First-principles data

[r2SCAN+rVV10] C24H36N2O6S2 (space group P-1, triclinic): distance to the next valence band = 0.98 eV
[r2SCAN+rVV10] C20H24BrNO3 (space group P1, triclinic): distance to the next valence band = 0.20 eV
[r²SCAN] ZnTiO3 (space group P-1): distance to the next valence band = 0.01 eV
[r²SCAN] RbScAs2O7 (space group P21/c, monoclinic): distance to the next valence band = 0.00 eV
[r2SCAN+rVV10] Tl2HgPdCl6 (space group C2/m): distance to the next valence band = 0.34 eV
[r2SCAN+rVV10] AgAlGeTe4 (space group I-4, tetragonal): distance to the next valence band = 0.00 eV
[r²SCAN] Li2PbGeSe4 (space group Cm, monoclinic): distance to the next valence band = 0.19 eV
[r²SCAN] LiCaAlH6 (space group P-31c, trigonal): distance to the next valence band = 0.72 eV